DFT results

| Formula | Symmetry | Functional | Electronic density of states near the Fermi level (within about 0.2 eV) [states/eV per atom] | Spin polarisation near the Fermi level [%] | GH [GPa] | Isotropic Young's modulus in the Voigt–Reuss–Hill (VRH) scheme [GPa] | Elastic stiffness constant C11 [GPa] | Elastic stiffness constant C12 [GPa] |
|---|---|---|---|---|---|---|---|---|
| La2FeIr4Sn3 | P-4m2 | r2SCAN | 0.727 | -34.04 | 35.33 | 97.67 | 172.3 | 115.8 |